Calculated properties

Task: estimate the PET-OMat-S (machine-learned potential) result for cubic RuPt3 [Pm-3m] (remark: without LO-TO splitting).
Answer: ω_max(Γ) 181 cm⁻¹